{"compound": "Sn2Sc6SiTe3", "space_group": "C2/m", "method": "r²SCAN", "volume of the unit cell [Å³]": 598.4, "number of formula units Z": 2}
{"compound": "tetragonal GaFeMn2", "space_group": "I-4m2", "method": "r²SCAN", "volume of the conventional unit cell (8 atoms) [Å³]": 103.2}
{"compound": "double perovskite CdSr2TeO6", "method": "r²SCAN", "cell volume [Å³]": 274.8, "number of formula units Z": 2}
{"compound": "Sc4AuCu3O12", "space_group": "Pm", "method": "r²SCAN", "unit cell volume [Å³]": 221.4, "number of formula units Z": 1}
{"compound": "InCdRh", "space_group": "Imma", "method": "BEEF-vdW", "unit-cell volume [Å³]": 265.9, "number of atoms in the cell": 12}
{"compound": "β-PbLi", "method": "PET-OMat-S (machine-learned potential)", "volume of the conventional unit cell (Z = 1) [Å³]": 45.40}
{"compound": "Cd2Dy", "space_group": "P6/mmm", "method": "r²SCAN", "unit cell volume (Z = 1) [Å³]": 72.00}
{"compound": "MnZnPN3", "space_group": "P2_1", "method": "r2SCAN+rVV10", "cell volume V (Z = 2) [Å³]": 128.4}
{"compound": "In4CuPd", "space_group": "I422", "method": "PET-OMat-S (machine-learned potential)", "cell volume V [Å³]": 247.0, "number of formula units Z": 2}
{"compound": "Al2Ni2TaGe", "space_group": "I4/mmm", "method": "PET-OMat-S (machine-learned potential)", "cell volume V [Å³]": 326.8, "number of atoms in the cell": 24}
{"compound": "Ag4Hf3", "space_group": "I4/mmm", "method": "r²SCAN", "unit-cell volume (14 atoms) [Å³]": 264.9}
{"compound": "La2AsS", "space_group": "R-3m", "method": "r2SCAN+rVV10", "unit cell volume (hexagonal axes) [Å³]": 328.1, "number of atoms in the cell": 12}
{"compound": "Ti5Sr2Ba3O15", "space_group": "C2/m", "method": "BLYP", "volume of the unit cell [Å³]": 653.5, "number of formula units Z": 2}
{"compound": "PdBa2S", "space_group": "Fd-3m", "method": "PBEsol", "unit cell volume (64 atoms) [Å³]": 2075}
{"compound": "AgLi3Cl4", "space_group": "R3m", "method": "r2SCAN-L", "cell volume (hexagonal axes, Z = 3) [Å³]": 510.7}
{"compound": "PtNi", "space_group": "R-3m", "method": "r²SCAN", "unit-cell volume (hexagonal axes) [Å³]": 159.6, "number of atoms in the cell": 12}
{"compound": "IrCoNiAl3", "space_group": "P3m1", "method": "vdW-DF-cx", "conventional cell volume [Å³]": 74.60, "number of atoms in the cell": 6}
{"compound": "Rh2CoTi3", "space_group": "P4/mmm", "method": "HSE06", "volume of the unit cell (Z = 1) [Å³]": 85.95}
{"compound": "SnCs2Te5", "space_group": "I4/mcm", "method": "r²SCAN", "unit cell volume (Z = 4) [Å³]": 1326}
{"compound": "CrWNb2", "space_group": "P4/mmm", "method": "r²SCAN", "unit cell volume [Å³]": 64.12, "number of formula units Z": 1}
{"compound": "Bi2SO6", "space_group": "Ccce", "method": "r2SCAN+D4", "unit-cell volume (36 atoms) [Å³]": 474.7}
{"compound": "wurtzite AgI", "method": "PBEsol", "unit-cell volume [Å³]": 134.1, "number of formula units Z": 2}
{"compound": "NpAg2NaCl8", "space_group": "P-1", "method": "r2SCAN+rVV10", "cell volume V [Å³]": 309.5, "number of atoms in the cell": 12}
{"compound": "NbAgO3", "space_group": "R-3c", "method": "PBEsol", "volume of the conventional unit cell (hexagonal axes) [Å³]": 357.2, "number of atoms in the cell": 30}
{"compound": "Al4GaSb5", "space_group": "R3m", "method": "PBEsol", "volume of the unit cell (hexagonal axes, 30 atoms) [Å³]": 871.6}
{"compound": "ZrRu3N4", "space_group": "C2/m", "method": "PET-MAD-S 1.6 (machine-learned potential)", "conventional cell volume (Z = 2) [Å³]": 163.0}
{"compound": "Co2LiP2", "space_group": "I4/mmm", "method": "HSE06", "volume of the conventional unit cell [Å³]": 119.8, "number of atoms in the cell": 10}
{"compound": "YGaAl4N6", "space_group": "Cm", "method": "MACE-MPA-0 (machine-learned potential)", "unit-cell volume (24 atoms) [Å³]": 287.3, "volume per atom [Å³]": 11.97}
{"compound": "ThNa2I4Cl2", "space_group": "P4_2/mnm", "method": "r2SCAN+rVV10", "cell volume V [Å³]": 676.3, "number of atoms in the cell": 18, "volume per atom [Å³]": 37.57}
{"compound": "rock-salt TiC", "method": "PBEsol", "unit-cell volume [Å³]": 79.12, "number of atoms in the cell": 8}
{"compound": "Al2Ag2Y", "space_group": "I4/mmm", "method": "LDA", "unit cell volume (Z = 2) [Å³]": 190.9}
{"compound": "SnSi3", "space_group": "P2/m", "method": "PET-OMat-S (machine-learned potential)", "volume of the conventional unit cell [Å³]": 190.8, "number of formula units Z": 2, "volume per atom [Å³]": 23.85}